DFT results

## tetragonal SrTaNiAs2 (I-4m2, tetragonal)
PBEsol+DMFT results
calculated bandgap: 0.0 eV